First-principles data

| compound | space group | system | measured | method | result |
|---|---|---|---|---|---|
| Rb4Au7Sn2 | R-3m | - | - | r2SCAN | energy above the convex hull 0.0 meV per atom; cohesion energy 2.96 eV per atom; density of states at the Fermi level 0.25 per eV per atom; bare Sommerfeld coefficient 7.7 mJ/(mol K²); calculated density 8.22 g cm⁻³; E_form (SOC) -0.379 eV per atom |
| Sr3Al2O6 | I4/mmm | - | Sr3Al2O6 (Pa-3): standard entropy 255.38 J/(mol K) (298 K) | r²SCAN, harmonic | ratio of the frequencies just above and just below the lowest phonon gap in r2SCAN (1 for a gapless spectrum) 1; DFT-r2SCAN zero point energy 64.2 meV per atom; S_vib(298 K, r2SCAN) 211 J/(mol K) |
| CrPSeS3 | C2/m | - | - | r²SCAN+rVV10 | vibrational contribution to the entropy at 50 K 12.6 J/(mol K); vibrational contribution to the entropy at 100 K 43.8 J/(mol K); vibrational contribution to the entropy at 200 K 105.6 J/(mol K); vibrational contribution to the entropy at 298 K 153.6 J/(mol K); vibrational contribution to the entropy at 600 K 249.6 J/(mol K); vibrational contribution to the entropy at 1000 K 324.0 J/(mol K) |
| C4H7NO4 | P21 | - | - | r²SCAN+rVV10 | molar heat capacity at constant volume at 50 K 32 J/(mol K); molar heat capacity at constant volume at 100 K 66 J/(mol K); molar heat capacity at constant volume at 200 K 109 J/(mol K); molar heat capacity at constant volume at 298 K 146 J/(mol K); molar heat capacity at constant volume at 600 K 240 J/(mol K); molar heat capacity at constant volume at 1000 K 307 J/(mol K) |
| Ni2AuIn4 | R-3m | - | - | PBEsol+DMFT | linear specific heat coefficient γ 8.820 mJ/(mol K²) |
| YSnSi | Cmcm | element: Sn | - | r²SCAN, harmonic | ratio of the frequencies just above and just below the lowest phonon gap in r2SCAN (1 for a gapless spectrum) 1.05; DFT-r2SCAN zero point energy 30.6 meV per atom; S_vib(298 K, r2SCAN) 103.5 J/(mol K); centroid of the Sn-projected phonon DOS calculated with r2SCAN 110 1/cm; average force constant of the Sn atoms from the r2SCAN meta-GGA 99 N/m; single-axis r.m.s. atomic displacement √⟨u²⟩ of Sn at T = 0 K (r2SCAN meta-GGA) 0.0395 angstrom |
| Hf(SO4)2·4H2O | Fddd | - | - | r²SCAN+rVV10 | molar heat capacity at constant volume at 50 K 46 J/(mol K); molar heat capacity at constant volume at 100 K 115 J/(mol K); molar heat capacity at constant volume at 200 K 221 J/(mol K); molar heat capacity at constant volume at 298 K 299 J/(mol K); molar heat capacity at constant volume at 600 K 419 J/(mol K); molar heat capacity at constant volume at 1000 K 481 J/(mol K) |
| MgNi2TeO6 | P21/c | - | - | r²SCAN+U | molar heat capacity at constant volume at 50 K 22 J/(mol K); molar heat capacity at constant volume at 100 K 70 J/(mol K); molar heat capacity at constant volume at 200 K 145 J/(mol K); molar heat capacity at constant volume at 298 K 186 J/(mol K); molar heat capacity at constant volume at 600 K 230 J/(mol K); molar heat capacity at constant volume at 1000 K 242 J/(mol K) |
| Sc2SbTe | P4/mmm | - | - | r2SCAN | entropy (298.15 K) 148.36 J/(mol K) |
| LaZrZn2 | P4/mmm | - | - | r2SCAN | energy above the convex hull 54 meV per atom; cohesion energy 3.41 eV per atom; density of states at the Fermi level 0.71 per eV per atom; bare Sommerfeld coefficient 6.68 mJ/(mol K²); calculated density 6.83 g cm⁻³ |
| Hf2Cr2Si2C | C2/m | - | - | r2SCAN | energy above the convex hull 125 meV per atom; cohesion energy 5.76 eV per atom; density of states at the Fermi level 0.59 per eV per atom; bare Sommerfeld coefficient 9.80 mJ/(mol K²); calculated density 8.96 g cm⁻³; E_form (SOC) -0.519 eV per atom |
| Tl3TaSe4 | I-43m | - | - | r²SCAN+rVV10 | molar heat capacity at constant volume at 50 K 124.8 J/(mol K); molar heat capacity at constant volume at 100 K 164.0 J/(mol K); molar heat capacity at constant volume at 200 K 187.2 J/(mol K); molar heat capacity at constant volume at 298 K 193.6 J/(mol K); molar heat capacity at constant volume at 600 K 198.4 J/(mol K); molar heat capacity at constant volume at 1000 K 199.2 J/(mol K) |
| YInP2O8 | I-4m2 | - | - | PBEsol | entropy (298.15 K) 197.5 J/(mol K); long-wavelength index of refraction (isotropic average) 1.857; birefringence (ne − no) 0.095 |
| RuZn4Cd2 | I4/mmm | - | - | PBEsol+DMFT | linear specific heat coefficient γ 8.659 mJ/(mol K²) |
| Lu2BeO4 | C2/m | - | - | a learned potential, quasi-harmonic to first order, at constant pressure, on a structure that the potential relaxed and DFT didn't | constant-pressure heat capacity at 300 K from a machine-learning potential 135.1 J/(mol K) |
| TiCu4Zn5 | P4/mmm | - | - | r2SCAN | energy above the convex hull 14 meV per atom; cohesion energy 2.90 eV per atom; density of states at the Fermi level 0.31 per eV per atom; bare Sommerfeld coefficient 7.3 mJ/(mol K²); calculated density 8.02 g cm⁻³ |